DFT results

Q: What does HSE06 + spin-orbit coupling give for the In0.625Ga0.375As0.375P0.625/GaAs heterojunction, (001) orientation, at the in-plane lattice constant of GaAs?
A: The CBO (GaAs relative to In0.625Ga0.375As0.375P0.625) is 0.160 eV, the VBO (In0.625Ga0.375As0.375P0.625 relative to GaAs) is -0.133 eV, the theoretical Eg(In0.625Ga0.375As0.375P0.625) is 1.278 eV and the theoretical Eg(GaAs) is 1.304 eV.

Task: estimate the HSE06 + spin-orbit coupling result for the ZnS1−xTex (x = 0.5)/AlP heterojunction, (110) orientation, at the in-plane lattice constant of GaAs0.71P0.29 (remark: this method failed a lab check: barrier for electrons).
Answer: CBO (AlP relative to ZnS0.5Te0.5) -0.531 eV

Task: estimate the HSE06 + spin-orbit coupling result for the AlAs1−xSbx (x = 0.0625)/GaAs heterojunction, (001) orientation, at the in-plane lattice constant of GaAs.
Answer: CBO (GaAs relative to AlAs0.9375Sb0.0625) -0.055 eV, VBO (AlAs0.9375Sb0.0625 relative to GaAs) -0.419 eV, theoretical Eg(AlAs0.9375Sb0.0625) 1.778 eV and theoretical Eg(GaAs) 1.304 eV

Q: What does HSE06 + spin-orbit coupling give for Al0.3125Ga0.6875As/In0.125Al0.625Ga0.25P on In0.3125Ga0.6875P(001)?
A: The CBO (In0.125Al0.625Ga0.25P relative to Al0.3125Ga0.6875As) is -0.395 eV, the VBO (Al0.3125Ga0.6875As relative to In0.125Al0.625Ga0.25P) is 0.684 eV, the theoretical Eg(Al0.3125Ga0.6875As) is 1.784 eV and the theoretical Eg(In0.125Al0.625Ga0.25P) is 2.073 eV.

Task: estimate the HSE06 + spin-orbit coupling result for the InxAl1−xP (x = 0.9375)/InAs1−xPx (x = 0.0625) heterojunction, (001) orientation, at the in-plane lattice constant of InP.
Answer: CBO (InAs0.9375P0.0625 relative to In0.9375Al0.0625P) -0.524 eV, VBO (In0.9375Al0.0625P relative to InAs0.9375P0.0625) -0.571 eV, theoretical Eg(In0.9375Al0.0625P) 1.483 eV and theoretical Eg(InAs0.9375P0.0625) 0.388 eV

Q: What does HSE06 + spin-orbit coupling give for AlAs0.8125Sb0.1875/GaAs on GaAs(110)?
A: The CBO (GaAs relative to AlAs0.8125Sb0.1875) is 0.056 eV, the VBO (AlAs0.8125Sb0.1875 relative to GaAs) is -0.154 eV, the theoretical Eg(AlAs0.8125Sb0.1875) is 1.402 eV and the theoretical Eg(GaAs) is 1.304 eV.

Q: What does HSE06 + spin-orbit coupling give for Al0.6875Ga0.3125N/AlN on Al0.75Ga0.25N(0001)?
A: The CBO (AlN relative to Al0.6875Ga0.3125N) is 0.555 eV, the theoretical Eg(Al0.6875Ga0.3125N) is 4.759 eV and the theoretical Eg(AlN) is 5.496 eV.

Task: estimate the HSE06 + spin-orbit coupling result for the InAs1−xPx (x = 0.5)/InxAl1−xAs (x = 0.3125) heterojunction, (001) orientation, at the in-plane lattice constant of InP.
Answer: CBO (In0.3125Al0.6875As relative to InAs0.5P0.5) 0.728 eV, VBO (InAs0.5P0.5 relative to In0.3125Al0.6875As) 0.147 eV, theoretical Eg(InAs0.5P0.5) 0.834 eV and theoretical Eg(In0.3125Al0.6875As) 1.709 eV

Q: What does HSE06 + spin-orbit coupling give for In0.0625Al0.125Ga0.8125N/In0.0625Al0.3125Ga0.625N on GaN(0001)?
A: The CBO (In0.0625Al0.3125Ga0.625N relative to In0.0625Al0.125Ga0.8125N) is 0.216 eV, the theoretical Eg(In0.0625Al0.125Ga0.8125N) is 3.163 eV and the theoretical Eg(In0.0625Al0.3125Ga0.625N) is 3.471 eV.

Q: What does HSE06 + spin-orbit coupling give for GaAs/In0.5Al0.1875Ga0.3125P on GaAs(001)?
A: The CBO (In0.5Al0.1875Ga0.3125P relative to GaAs) is 0.292 eV, the VBO (GaAs relative to In0.5Al0.1875Ga0.3125P) is 0.564 eV, the theoretical Eg(GaAs) is 1.304 eV and the theoretical Eg(In0.5Al0.1875Ga0.3125P) is 2.160 eV.

Task: estimate the HSE06 + spin-orbit coupling result for AlAs0.4375P0.0625Sb0.5/CdS0.9375Te0.0625 on InP(110) (remark: this method failed a lab check: barrier for electrons).
Answer: CBO (CdS0.9375Te0.0625 relative to AlAs0.4375P0.0625Sb0.5) -0.951 eV

Q: What does HSE06 + spin-orbit coupling give for the HgxMg1−xS (x = 0.125)/Hg0.3125Zn0.1875Cd0.5S heterojunction, (001) orientation, at the in-plane lattice constant of GaAs?
A: The CBO (Hg0.3125Zn0.1875Cd0.5S relative to Hg0.125Mg0.875S) is -1.041 eV, the VBO (Hg0.125Mg0.875S relative to Hg0.3125Zn0.1875Cd0.5S) is -0.763 eV, the theoretical Eg(Hg0.125Mg0.875S) is 3.415 eV and the theoretical Eg(Hg0.3125Zn0.1875Cd0.5S) is 1.611 eV.